compound & space group & system & experiment & functional & remark & result \\
\hline
layered perovskite Ca$_3$O$_7$Ti$_2$ & - & nickel dopant on a titanium site & - & HSE06 & - & (2+/0) defect level above the top of the valence band 0.74 eV; (2+/0) defect level below the bottom of the conduction band 3.32 eV; (0/1-) defect level above the top of the valence band 1.42 eV; (0/1-) defect level below the bottom of the conduction band 2.64 eV; (1-/2-) defect level above the top of the valence band 1.73 eV; (1-/2-) defect level below the bottom of the conduction band 2.33 eV \\
gurimite (Ba$_3$O$_8$V$_2$) & - & oxygen interstitial & - & r²SCAN with HSE06 band edges & - & (1-/2-) defect level above the top of the valence band 3.30 eV; (1-/2-) defect level below the bottom of the conduction band 2.08 eV \\
alpha-TeO2 & P41212 & Ni on Te's site & - & HSE06 & - & (3+/1-) defect level above the top of the valence band 0.67 eV; (3+/1-) defect level below the bottom of the conduction band 3.49 eV; (1-/2-) defect level above the top of the valence band 0.68 eV; (1-/2-) defect level below the bottom of the conduction band 3.48 eV; (2-/3-) defect level above the top of the valence band 3.93 eV; (2-/3-) defect level below the bottom of the conduction band 0.23 eV \\
polar orthorhombic O$_2$Zr & - & phosphorus interstitial & - & HSE06 & - & (1-/3-) defect level above the top of the valence band 4.10 eV; (1-/3-) defect level below the bottom of the conduction band 1.41 eV \\
Ag$_2$GaInO$_4$ & No. 164 & hydrogen interstitial & - & HSE06 & - & (1+/0) defect level above the top of the valence band 1.70 eV; (1+/0) defect level below the bottom of the conduction band 0.05 eV \\
chalcopyrite As$_2$MgSi & - & hydrogen interstitial & - & DD-RSH-CAM & - & (1+/1-) defect level above the top of the valence band 1.28 eV; (1+/1-) defect level below the bottom of the conduction band 0.65 eV \\
zinc-blende SiGe & F-43m & P on Si's site next to interstitial F, an ordered alloy & - & r2SCAN & P_Si–F_i(+2) can rearrange into a lower defect & (2+/0) defect level above the top of the valence band -0.16 eV \\
AgMg2AlSe4 & I-42m & Mg on Al's site & - & r²SCAN+rVV10 with HSE06 band edges & further charges may be stable & (0/1-) defect level above the top of the valence band 0.76 eV; (0/1-) defect level below the bottom of the conduction band 2.14 eV \\
ordered Sn$_{0.5}$Ge$_{0.5}$O$_2$ & No. 109 & germanium interstitial & - & HSE06 & further charges may be stable & (4+/2+) defect level above the top of the valence band 1.97 eV; (4+/2+) defect level below the bottom of the conduction band 1.09 eV; (2+/1+) defect level above the top of the valence band 3.00 eV; (2+/1+) defect level below the bottom of the conduction band 0.06 eV; (1+/0) defect level above the top of the valence band 3.04 eV; (1+/0) defect level below the bottom of the conduction band 0.01 eV \\
GeSiO4 & P3121 & interstitial O & - & HSE06 & - & (1+/0) defect level above the top of the valence band 1.48 eV; (1+/0) defect level below the bottom of the conduction band 5.03 eV; (0/1-) defect level above the top of the valence band 3.79 eV; (0/1-) defect level below the bottom of the conduction band 2.71 eV; (1-/2-) defect level above the top of the valence band 4.08 eV; (1-/2-) defect level below the bottom of the conduction band 2.42 eV \\
GeSe$_4$Sr$_2$ & No. 40 & antimony dopant on a germanium site & - & r²SCAN+rVV10 with HSE06 band edges & - & (1+/0) defect level above the top of the valence band 1.70 eV; (1+/0) defect level below the bottom of the conduction band 1.00 eV; (0/1-) defect level above the top of the valence band 1.95 eV; (0/1-) defect level below the bottom of the conduction band 0.75 eV \\
Ag$_3$S$_4$Ta & No. 215 & nickel dopant on a tantalum site & - & HSE06 & - & (0/1-) defect level above the top of the valence band 0.70 eV; (0/1-) defect level below the bottom of the conduction band 2.08 eV; (1-/2-) defect level above the top of the valence band 2.03 eV; (1-/2-) defect level below the bottom of the conduction band 0.75 eV; (2-/3-) defect level above the top of the valence band 2.56 eV; (2-/3-) defect level below the bottom of the conduction band 0.22 eV \\
zinc-blende ZnSe & F-43m & Ni on Zn's site & ZnSe (F-43m): defect level above the valence band 1.85 eV (for Ni, acceptor (-/0), substitutional on cation site) & HSE06 & - & (0/1-) defect level above the top of the valence band 1.82 eV; (0/1-) defect level below the bottom of the conduction band 0.59 eV \\
bismuthinite (Bi$_2$S$_3$) & - & nitrogen dopant on a sulfur site, 4c (0.21, 0.25, 0.31) & - & HSE06 & - & (3+/2+) defect level above the top of the valence band 0.74 eV; (3+/2+) defect level below the bottom of the conduction band 1.25 eV; (2+/1+) defect level above the top of the valence band 0.79 eV; (2+/1+) defect level below the bottom of the conduction band 1.20 eV; (1+/1-) defect level above the top of the valence band 0.94 eV; (1+/1-) defect level below the bottom of the conduction band 1.05 eV \\
AuGaS$_2$ & No. 9 & gallium on the sulfur site, 4a position with (x, y, z) = (0.17, 0.38, 0.18) & - & HSE06 & further charges may be stable & (2-/3-) defect level above the top of the valence band 2.04 eV; (2-/3-) defect level below the bottom of the conduction band 0.11 eV \\
beta-Ga2O3 & C2/m & In on Ga's site next to S on O's site & - & PBE0 & In_Ga–S_O(+4) may not be converged & (4+/2+) defect level above the top of the valence band 1.50 eV \\